{"compound": "MgCdTe₂", "space_group": "P3m1, No. 156", "method": "LDA", "cell volume V [Å³]": 130.1, "number of formula units Z": 1}
{"compound": "In₆PSb₅", "space_group": "P-4m2, No. 115", "method": "PET-OMat-S (machine-learned potential)", "cell volume V [Å³]": 416.5, "number of atoms in the cell": 12}
{"compound": "Ga₃BAs₄", "space_group": "P3m1, No. 156", "method": "LDA", "cell volume V [Å³]": 159.3, "number of atoms in the cell": 8}
{"compound": "PtAu", "space_group": "Pmmn", "method": "SG4", "cell volume V [Å³]": 63.64, "number of formula units Z": 2}